Calculated properties

* smirnite (Bi₂O₂(TeO₃)): r2SCAN+rVV10 rms vibrational amplitude of O in the a direction at 298 K 0.127 Å, square root of the b-axis mean-square displacement of O at 298 K 0.142 Å, r.m.s. amplitude of thermal vibration of O along the c-axis at T = 298 K 0.125 Å
* ZnVO₃ [Cmcm]: r2SCAN+U rms vibrational amplitude of Zn in the a direction at 298 K 0.085 Å, square root of the b-axis mean-square displacement of Zn at 298 K 0.083 Å, r.m.s. amplitude of thermal vibration of Zn along the c-axis at T = 298 K 0.089 Å, rms vibrational amplitude of V in the a direction at 298 K 0.078 Å, square root of the b-axis mean-square displacement of V at 298 K 0.075 Å, r.m.s. amplitude of thermal vibration of V along the c-axis at T = 298 K 0.076 Å
* BiMgIrO₆ [P-31c]: r²SCAN r.m.s. amplitude of thermal vibration of Bi along the c-axis at T = 298 K 0.097 Å, u_rms,⊥c(Bi, 298 K) 0.062 Å, r.m.s. amplitude of thermal vibration of Mg along the c-axis at T = 298 K 0.085 Å, u_rms,⊥c(Mg, 298 K) 0.083 Å, r.m.s. amplitude of thermal vibration of Ir along the c-axis at T = 298 K 0.064 Å, u_rms,⊥c(Ir, 298 K) 0.054 Å
* SrBiO₂Br [Cmcm]: r²SCAN rms vibrational amplitude of O in the a direction at 298 K 0.091 Å, square root of the b-axis mean-square displacement of O at 298 K 0.123 Å, r.m.s. amplitude of thermal vibration of O along the c-axis at T = 298 K 0.089 Å, rms vibrational amplitude of Br in the a direction at 298 K 0.140 Å, square root of the b-axis mean-square displacement of Br at 298 K 0.135 Å, r.m.s. amplitude of thermal vibration of Br along the c-axis at T = 298 K 0.127 Å
* HgCd2Te3 [Cmc21]: r2SCAN+rVV10 rms vibrational amplitude of Hg in the a direction at 298 K 0.196 Å, square root of the b-axis mean-square displacement of Hg at 298 K 0.199 Å, r.m.s. amplitude of thermal vibration of Hg along the c-axis at T = 298 K 0.204 Å, rms vibrational amplitude of Cd in the a direction at 298 K 0.166 Å, square root of the b-axis mean-square displacement of Cd at 298 K 0.167 Å, r.m.s. amplitude of thermal vibration of Cd along the c-axis at T = 298 K 0.169 Å
* ZnScGaO4 [R3m]: r²SCAN r.m.s. amplitude of thermal vibration of Zn along the c-axis at T = 298 K 0.076 Å, u_rms,⊥c(Zn, 298 K) 0.080 Å, r.m.s. amplitude of thermal vibration of Sc along the c-axis at T = 298 K 0.093 Å, u_rms,⊥c(Sc, 298 K) 0.062 Å, r.m.s. amplitude of thermal vibration of Ga along the c-axis at T = 298 K 0.065 Å, u_rms,⊥c(Ga, 298 K) 0.061 Å
* Ag₂MnSnS₄ [I-4]: r²SCAN r.m.s. amplitude of thermal vibration of S along the c-axis at T = 298 K 0.138 Å, u_rms,⊥c(S, 298 K) 0.129 Å
* LiPr2(CN2)2F3 [C2/c]: r²SCAN rms vibrational amplitude of F in the a direction at 298 K 0.099 Å, square root of the b-axis mean-square displacement of F at 298 K 0.097 Å, r.m.s. amplitude of thermal vibration of F along the c-axis at T = 298 K 0.101 Å
* AlSiO3(OH) [P21/c]: r²SCAN rms vibrational amplitude of Si in the a direction at 298 K 0.058 Å, square root of the b-axis mean-square displacement of Si at 298 K 0.058 Å, r.m.s. amplitude of thermal vibration of Si along the c-axis at T = 298 K 0.049 Å, rms vibrational amplitude of O in the a direction at 298 K 0.063 Å, square root of the b-axis mean-square displacement of O at 298 K 0.062 Å, r.m.s. amplitude of thermal vibration of O along the c-axis at T = 298 K 0.056 Å
* TaCo2B4 [Immm]: r²SCAN rms vibrational amplitude of B in the a direction at 298 K 0.058 Å, square root of the b-axis mean-square displacement of B at 298 K 0.064 Å, r.m.s. amplitude of thermal vibration of B along the c-axis at T = 298 K 0.059 Å
* Ba₂Ir₃O₈ [C2/m]: r²SCAN rms vibrational amplitude of Ba in the a direction at 298 K 0.097 Å, square root of the b-axis mean-square displacement of Ba at 298 K 0.092 Å, r.m.s. amplitude of thermal vibration of Ba along the c-axis at T = 298 K 0.090 Å, rms vibrational amplitude of Ir in the a direction at 298 K 0.088 Å, square root of the b-axis mean-square displacement of Ir at 298 K 0.062 Å, r.m.s. amplitude of thermal vibration of Ir along the c-axis at T = 298 K 0.061 Å
* CaGa2Te4 [Cccm]: r2SCAN+rVV10 rms vibrational amplitude of Te in the a direction at 298 K 0.111 Å, square root of the b-axis mean-square displacement of Te at 298 K 0.116 Å, r.m.s. amplitude of thermal vibration of Te along the c-axis at T = 298 K 0.114 Å
* Li4P2S6 [P-3m1]: r²SCAN r.m.s. amplitude of thermal vibration of Li along the c-axis at T = 298 K 0.155 Å, u_rms,⊥c(Li, 298 K) 0.163 Å, r.m.s. amplitude of thermal vibration of P along the c-axis at T = 298 K 0.092 Å, u_rms,⊥c(P, 298 K) 0.082 Å, r.m.s. amplitude of thermal vibration of S along the c-axis at T = 298 K 0.113 Å, u_rms,⊥c(S, 298 K) 0.097 Å
* NpI₃ [Cmcm]: r2SCAN+rVV10 rms vibrational amplitude of Np in the a direction at 298 K 0.098 Å, square root of the b-axis mean-square displacement of Np at 298 K 0.131 Å, r.m.s. amplitude of thermal vibration of Np along the c-axis at T = 298 K 0.116 Å, rms vibrational amplitude of I in the a direction at 298 K 0.119 Å, square root of the b-axis mean-square displacement of I at 298 K 0.129 Å, r.m.s. amplitude of thermal vibration of I along the c-axis at T = 298 K 0.124 Å
* ordered Cd₀.₅Zn₀.₅Se [I-42d]: r2SCAN+rVV10 r.m.s. amplitude of thermal vibration of Cd along the c-axis at T = 298 K 0.137 Å, u_rms,⊥c(Cd, 298 K) 0.131 Å, r.m.s. amplitude of thermal vibration of Zn along the c-axis at T = 298 K 0.120 Å, u_rms,⊥c(Zn, 298 K) 0.123 Å, r.m.s. amplitude of thermal vibration of Se along the c-axis at T = 298 K 0.111 Å, u_rms,⊥c(Se, 298 K) 0.110 Å
* AsPO₄ [Pnma]: r2SCAN+rVV10 rms vibrational amplitude of As in the a direction at 298 K 0.095 Å, square root of the b-axis mean-square displacement of As at 298 K 0.092 Å, r.m.s. amplitude of thermal vibration of As along the c-axis at T = 298 K 0.096 Å, rms vibrational amplitude of P in the a direction at 298 K 0.089 Å, square root of the b-axis mean-square displacement of P at 298 K 0.078 Å, r.m.s. amplitude of thermal vibration of P along the c-axis at T = 298 K 0.091 Å